Simulation summary

Compound & Space group & Theory & Net moment [μB/formula unit] \\
\hline
PaTaC$_{2}$ & Pnma & r2SCAN meta-GGA & 0.00 \\